Calculated properties

Sr3AsN (Imma) by r²SCAN+SOC => VB spin splitting 0.00 meV, α (VB spin splitting) 0.00 eV Å, conduction-band spin splitting Δc 0.00 meV, spin-splitting coefficient αCB 0.00 eV Å
Gd2Mo3O12 (P-42_1m) by r2SCAN meta-GGA => lattice mismatch strain on Ge(001) (best symmetry-preserving match) 7.9 %, misfit strain for the best simple symmetry-preserving match to Ge(001) 7.9 %, lattice mismatch strain with Ge(001) at the best simple match 7.9 %
Ti4Ru (R-3m) by r2SCAN meta-GGA => optical reflectivity at a wavelength of 589 nm 55.91 %, refractive index at 589 nm 4.139, extinction coefficient κ (λ = 589 nm) 3.338, refractive index at 193 nm 0.927, extinction coefficient κ (λ = 193 nm) 2.409
Y2ScAlN (P4/mmm) by r2SCAN meta-GGA => first-neighbor distance r(Sc–N) 2.22 Å, first-neighbor distance r(Y–N) 2.38 Å, first-neighbor distance r(Y–Al) 3.26 Å
ScPt2B (P6_222) by r2SCAN meta-GGA => Sc 3d projected DOS at the Fermi level (states/eV per Sc atom) 0.34, Pt 5d projected DOS at the Fermi level (states/eV per Pt atom) 0.058, B 2p projected DOS at the Fermi level (states/eV per B atom) 0.088
Rb2Cu2CdCl6 (C2/m) by r²SCAN+rVV10 => conduction-band density-of-states effective mass 0.42 m₀, 300 K effective density of conduction-band states NC 6.8e+18 cm⁻³, energy offset of the second conduction band from the first 2.24 eV, hole effective mass mp* 2.7 m₀, valence band DOS mass 3.7 m₀, effective valence band density of states (300 K) 1.8e+20 cm⁻³
ordered RbMg0.5Cd0.5As (P-4m2) by mBJ => calculated Eg^dir 1.615 eV
SnTe2 (P-3m1) by r²SCAN+rVV10 => electric field gradient Vzz at Sn 0.90 ×10²¹ V/m², η of the EFG at Sn 0.00, electric field gradient Vzz at Te -3.00 ×10²¹ V/m², η of the EFG at Te 0.00